rhombohedral Ti2Mn3Sb2 (R3m, no. 160); r2SCAN; theoretical Eg (with SOC): 0.00 eV
Tl2Ba2CaCu2O8 (I4/mmm); r2SCAN; theoretical Eg (with SOC): 0.00 eV
cubic Cd7SnTe8 (F-43m, no. 216); HSE06; theoretical Eg (with SOC): 0.11 eV
tetragonal TiRuRhSb (I-4m2, no. 119); r2SCAN; theoretical Eg (with SOC): 0.00 eV
monoclinic RbLiTlSe2 (C2/m, no. 12); HSE06; theoretical Eg (with SOC): 0.00 eV
Cs2Cu2IrO6 (R-3m); r2SCAN+U; theoretical Eg (with SOC): 0.00 eV
rhombohedral Ir3Pt (R-3m, no. 166); r2SCAN; theoretical Eg (with SOC): 0.00 eV
Hg0.743Zn0.257Se (F-43m), random alloy; HSE06; theoretical Eg (with SOC): 0.29 eV; theoretical band-gap bowing: 0.43 eV
Pb0.062Ge0.938Se (Pnma, no. 62), random alloy; HSE06; theoretical Eg (with SOC): 1.36 eV
rhombohedral Rb4TlY3O8 (R-3m, no. 166); HSE06; theoretical Eg (with SOC): 2.89 eV
monoclinic Sc6SnSe3S2 (C2/m, no. 12); HSE06; theoretical Eg (with SOC): 0.00 eV
tetragonal Au6InGa (P4/mmm, no. 123); r2SCAN; theoretical Eg (with SOC): 0.00 eV
monoclinic PdPt2B2 (Cc, no. 9); r2SCAN; theoretical Eg (with SOC): 0.00 eV
rhombohedral Y8RhGe3Te4 (R-3m, no. 166); r2SCAN+rVV10; theoretical Eg (with SOC): 0.00 eV